formula, space group, experiment, theory, remark, energy of formation [eV/atom]
La2RhB10, Pbam, -, r2SCAN meta-GGA, -, -0.66
Hg4CdZn2STe6, "Cm, no. 8", -, BLYP, doubtful: it includes the strain energy of another functional's geometry, -0.28
Al3InN2P2, "P3m1, no. 156", -, HSE06 hybrid DFT, doubtful: it includes the strain energy of another functional's geometry, -0.50
Al2MgSe4, "I-4, no. 82", -, r2SCAN meta-GGA, -, -1.17
Zn2FeHf, "R3m, no. 160", -, r2SCAN meta-GGA, -, -0.18
PtHfCa, "P4/nmm, no. 129", -, r2SCAN meta-GGA, -, -0.84
V3Te4Se2, P3m1, -, r2SCAN+rVV10, -, -0.52
SnZr2S6, "P-31m, no. 162", -, r2SCAN+rVV10, -, -1.31
SnV3, "Pm-3n, no. 223", "formation enthalpy -0.173 eV/atom (cubic, 298 K)", r2SCAN meta-GGA, -, -0.15
TaZrSr2O6, "C2/m, no. 12", -, r2SCAN meta-GGA, -, -3.35
TiHfSe2Te2, "P3m1, no. 156", -, DFT-LDA, -, -0.99
Ag2ZrSSe2, Cmc21, -, DFT (PBEsol), -, -0.62
RhTa, "Cmcm, no. 63", -, r2SCAN meta-GGA, -, -0.48
Co2O5P, "I41/amd, no. 141", -, r2SCAN+U, -, -1.81
Pt2PbS3, "P41212, no. 92", -, r2SCAN meta-GGA, -, -0.54
ZrPd5Ag2, I4/mmm, -, PET-MAD-S 1.6 (machine-learned potential), -, -0.50